Calculated properties

According to r2SCAN, K$_{2}$Zr$_{6}$O$_{13}$ (C2/m, monoclinic) has an electrons per atom (filled shells, K 3p) of 6.0, a band centre from the valence band top (filled shells, K 3p) of -11.37 eV, an electrons per atom (filled shells, Zr 4d) of 1.8, a band centre from the valence band top (filled shells, Zr 4d) of -2.57 eV, an electrons per atom (filled shells, O 2p) of 4.9 and a band centre from the valence band top (filled shells, O 2p) of -1.65 eV.

According to r2SCAN, CaCo6P4 (P-6m2) has an electrons per atom (filled shells, Co 3d) of 8.0, a band centre from the Fermi level (filled shells, Co 3d) of -2.20 eV, an electrons per atom (filled shells, P 3p) of 3.8 and a band centre from the Fermi level (filled shells, P 3p) of -5.21 eV.

According to r2SCAN, Y$_{4}$IrPd$_{2}$ (R$\bar{3}$m, rhombohedral) has an electrons per atom (filled shells, Y 4d) of 2.0, a band centre from the Fermi level (filled shells, Y 4d) of -2.30 eV, an electrons per atom (filled shells, Ir 5d) of 8.1, a band centre from the Fermi level (filled shells, Ir 5d) of -2.66 eV, an electrons per atom (filled shells, Pd 4d) of 9.3 and a band centre from the Fermi level (filled shells, Pd 4d) of -3.64 eV.

According to r2SCAN, RhPtZnGa (Pmmm, orthorhombic) has an electrons per atom (filled shells, Ga 4s) of 1.2, a band centre from the Fermi level (filled shells, Ga 4s) of -7.82 eV, an electrons per atom (filled shells, Ga 4p) of 2.3 and a band centre from the Fermi level (filled shells, Ga 4p) of -4.72 eV.

At the r2SCAN level, Ti$_{5}$NbSb$_{2}$ (P$\bar{4}$m2, tetragonal) shows an electrons per atom (filled shells, Sb 5p) of 3.8 and a band centre from the Fermi level (filled shells, Sb 5p) of -4.16 eV.

According to r2SCAN, Mg$_{6}$Au$_{2}$Al (Immm, orthorhombic) has an electrons per atom (filled shells, Au 5d) of 9.8, a band centre from the Fermi level (filled shells, Au 5d) of -5.51 eV, an electrons per atom (filled shells, Al 3p) of 3.5 and a band centre from the Fermi level (filled shells, Al 3p) of -2.72 eV.

According to r2SCAN, Pd2GeSi (Pmc21) has an electrons per atom (filled shells, Pd 4d) of 9.2, a band centre from the Fermi level (filled shells, Pd 4d) of -4.33 eV, an electrons per atom (filled shells, Ge 4s) of 1.5, a band centre from the Fermi level (filled shells, Ge 4s) of -9.16 eV, an electrons per atom (filled shells, Ge 4p) of 2.7 and a band centre from the Fermi level (filled shells, Ge 4p) of -4.23 eV.

According to r2SCAN+rVV10, CsInUTe$_{3}$ (P2$_{1}$/m, monoclinic) has an electrons per atom (filled shells, U 5f) of 3.0, a band centre from the Fermi level (filled shells, U 5f) of -0.65 eV, an electrons per atom (filled shells, Te 5s) of 1.7, a band centre from the Fermi level (filled shells, Te 5s) of -10.99 eV, an electrons per atom (filled shells, Te 5p) of 4.5 and a band centre from the Fermi level (filled shells, Te 5p) of -2.45 eV.

According to r2SCAN, parkerite-type Ni$_{3}$Bi$_{2}$Se$_{2}$ has an electrons per atom (filled shells, Ni 3d) of 8.9, a band centre from the Fermi level (filled shells, Ni 3d) of -2.10 eV, an electrons per atom (filled shells, Bi 6s) of 1.9, a band centre from the Fermi level (filled shells, Bi 6s) of -11.36 eV, an electrons per atom (filled shells, Bi 6p) of 3.1 and a band centre from the Fermi level (filled shells, Bi 6p) of -3.65 eV.

At the r2SCAN level, Ni$_{3}$Co$_{3}$Se$_{8}$ (R$\bar{3}$m, rhombohedral) shows an electrons per atom (filled shells, Ni 3d) of 8.7, a band centre from the Fermi level (filled shells, Ni 3d) of -2.07 eV, an electrons per atom (filled shells, Co 3d) of 7.8, a band centre from the Fermi level (filled shells, Co 3d) of -1.87 eV, an electrons per atom (filled shells, Se 4p) of 4.4 and a band centre from the Fermi level (filled shells, Se 4p) of -4.10 eV.

According to r2SCAN+rVV10, CsErS$_{2}$ (R$\bar{3}$m, rhombohedral) has an electrons per atom (filled shells, Cs 5p) of 5.9, a band centre from the valence band top (filled shells, Cs 5p) of -8.08 eV, an electrons per atom (filled shells, Er 5d) of 1.8, an electrons per atom (filled shells, S 3p) of 4.9 and a band centre from the valence band top (filled shells, S 3p) of -1.46 eV.

According to r2SCAN, BaIr$_{2}$ (P6/mmm, hexagonal) has an electrons per atom (filled shells, Ba 5p) of 6.0, a band centre from the Fermi level (filled shells, Ba 5p) of -13.15 eV, an electrons per atom (filled shells, Ir 5d) of 8.0 and a band centre from the Fermi level (filled shells, Ir 5d) of -2.95 eV.

At the r2SCAN+rVV10 level, SnCl$_{2}$·2H$_{2}$O (P2$_{1}$/c, monoclinic) shows an electrons per atom (filled shells, Sn 5s) of 1.9, a band centre from the valence band top (filled shells, Sn 5s) of -3.85 eV, an electrons per atom (filled shells, Sn 5p) of 1.1, a band centre from the valence band top (filled shells, Sn 5p) of -2.45 eV, an electrons per atom (filled shells, O 2p) of 5.0 and a band centre from the valence band top (filled shells, O 2p) of -5.05 eV.

At the r2SCAN+rVV10 level, Y2Ag2USe6 (P-1, #2) shows an electrons per atom (filled shells, Ag 4d) of 9.8, a band centre from the valence band top (filled shells, Ag 4d) of -3.85 eV, an electrons per atom (filled shells, Y 4d) of 1.8, an electrons per atom (filled shells, U 6d) of 2.4, an electrons per atom (filled shells, U 5f) of 2.9 and a band centre from the valence band top (filled shells, U 5f) of -0.63 eV.

According to r2SCAN, Y$_{2}$Pt$_{4}$ZnSi$_{3}$ (P$\bar{4}$m2, tetragonal) has an electrons per atom (filled shells, Si 3p) of 3.0 and a band centre from the Fermi level (filled shells, Si 3p) of -4.20 eV.

According to r2SCAN+rVV10, Sc$_{2}$I$_{2}$Br (C2/m, monoclinic) has an electrons per atom (filled shells, Sc 3d) of 1.8, a band centre from the valence band top (filled shells, Sc 3d) of -1.85 eV, an electrons per atom (filled shells, I 5p) of 5.3, a band centre from the valence band top (filled shells, I 5p) of -3.68 eV, an electrons per atom (filled shells, Br 4p) of 5.4 and a band centre from the valence band top (filled shells, Br 4p) of -5.05 eV.

According to r2SCAN, KNaOsO$_{4}$ (I$\bar{4}$, tetragonal) has an electrons per atom (filled shells, K 3p) of 6.0, a band centre from the valence band top (filled shells, K 3p) of -12.93 eV, an electrons per atom (filled shells, Os 5d) of 5.1, a band centre from the valence band top (filled shells, Os 5d) of -5.37 eV, an electrons per atom (filled shells, O 2p) of 4.8 and a band centre from the valence band top (filled shells, O 2p) of -3.68 eV.

At the r2SCAN level, IrAgGa$_{4}$ (Cmmm, orthorhombic) shows an electrons per atom (filled shells, Ir 5d) of 8.1, a band centre from the Fermi level (filled shells, Ir 5d) of -3.35 eV, an electrons per atom (filled shells, Ag 4d) of 9.7, a band centre from the Fermi level (filled shells, Ag 4d) of -5.49 eV, an electrons per atom (filled shells, Ga 4s) of 1.1 and a band centre from the Fermi level (filled shells, Ga 4s) of -6.72 eV.

At the r2SCAN level, Na3Ti2O2(PO4)2F (Fmm2) shows an electrons per atom (filled shells, F 2p) of 5.7 and a band centre from the valence band top (filled shells, F 2p) of -2.77 eV.

According to r2SCAN, LaYNi$_{4}$ (F$\bar{4}$3m, cubic) has an electrons per atom (filled shells, La 5d) of 2.8, a band centre from the Fermi level (filled shells, La 5d) of -2.69 eV, an electrons per atom (filled shells, La 4f) of 0.3, a band centre from the Fermi level (filled shells, La 4f) of -1.87 eV, an electrons per atom (filled shells, Y 4d) of 2.2 and a band centre from the Fermi level (filled shells, Y 4d) of -2.75 eV.

According to r2SCAN+rVV10, CsICl$_{2}$ (R$\bar{3}$m, rhombohedral) has an electrons per atom (filled shells, Cs 5p) of 6.0, a band centre from the valence band top (filled shells, Cs 5p) of -7.05 eV, an electrons per atom (filled shells, I 5p) of 4.8, a band centre from the valence band top (filled shells, I 5p) of -1.83 eV, an electrons per atom (filled shells, Cl 3p) of 5.5 and a band centre from the valence band top (filled shells, Cl 3p) of -2.20 eV.

At the r2SCAN level, Sc$_{2}$GaSn (P2$_{1}$/m, monoclinic) shows an electrons per atom (filled shells, Sn 5s) of 1.3, a band centre from the Fermi level (filled shells, Sn 5s) of -7.72 eV, an electrons per atom (filled shells, Sn 5p) of 3.1 and a band centre from the Fermi level (filled shells, Sn 5p) of -2.63 eV.

According to r2SCAN, CaPd$_{3}$O$_{6}$ (Cmmm, orthorhombic) has an electrons per atom (filled shells, Pd 4d) of 8.1, a band centre from the valence band top (filled shells, Pd 4d) of -3.64 eV, an electrons per atom (filled shells, O 2p) of 4.9 and a band centre from the valence band top (filled shells, O 2p) of -3.79 eV.

At the r2SCAN level, Y$_{4}$Cu$_{2}$AgAl (R$\bar{3}$m, rhombohedral) shows an electrons per atom (filled shells, Al 3p) of 2.5 and a band centre from the Fermi level (filled shells, Al 3p) of -1.91 eV.

At the r2SCAN+rVV10 level, LaY$_{2}$As$_{3}$ (Immm, orthorhombic) shows an electrons per atom (filled shells, As 4p) of 4.0 and a band centre from the Fermi level (filled shells, As 4p) of -2.02 eV.

According to r2SCAN, ScHf$_{5}$Zr$_{3}$ (P6$_{3}$/mcm, hexagonal) has an electrons per atom (filled shells, Sc 3d) of 1.7, a band centre from the Fermi level (filled shells, Sc 3d) of -1.19 eV, an electrons per atom (filled shells, Hf 5d) of 3.0, a band centre from the Fermi level (filled shells, Hf 5d) of -1.50 eV, an electrons per atom (filled shells, Zr 4d) of 3.3 and a band centre from the Fermi level (filled shells, Zr 4d) of -1.43 eV.

At the r2SCAN level, NaAc$_{2}$OsO$_{6}$ (P2$_{1}$/c, monoclinic) shows an electrons per atom (filled shells, O 2p) of 4.8 and a band centre from the valence band top (filled shells, O 2p) of -3.33 eV.

At the r2SCAN level, LaTaO$_{4}$ (C2/c, monoclinic) shows an electrons per atom (filled shells, La 5d) of 1.1, a band centre from the valence band top (filled shells, La 5d) of -2.64 eV, an electrons per atom (filled shells, La 4f) of 0.2, a band centre from the valence band top (filled shells, La 4f) of -1.63 eV, an electrons per atom (filled shells, Ta 5d) of 2.4 and a band centre from the valence band top (filled shells, Ta 5d) of -3.22 eV.

According to r2SCAN, Pd$_{14}$InTe (P4/mmm, tetragonal) has an electrons per atom (filled shells, Te 5s) of 1.7, a band centre from the Fermi level (filled shells, Te 5s) of -12.61 eV, an electrons per atom (filled shells, Te 5p) of 3.7 and a band centre from the Fermi level (filled shells, Te 5p) of -5.61 eV.

According to r2SCAN, Hf6PtBi (Pm-3) has an electrons per atom (filled shells, Bi 6p) of 3.4 and a band centre from the Fermi level (filled shells, Bi 6p) of -4.15 eV.

According to r2SCAN, Sr$_{3}$GaGe$_{3}$ (C2/m, monoclinic) has an electrons per atom (filled shells, Ga 4s) of 1.2, a band centre from the Fermi level (filled shells, Ga 4s) of -6.82 eV, an electrons per atom (filled shells, Ga 4p) of 2.3, a band centre from the Fermi level (filled shells, Ga 4p) of -3.62 eV, an electrons per atom (filled shells, Ge 4s) of 1.6 and a band centre from the Fermi level (filled shells, Ge 4s) of -8.35 eV.

According to r2SCAN+rVV10, K2AgCdCl5 (Cmc21) has an electrons per atom (filled shells, Cl 3p) of 5.7 and a band centre from the valence band top (filled shells, Cl 3p) of -2.52 eV.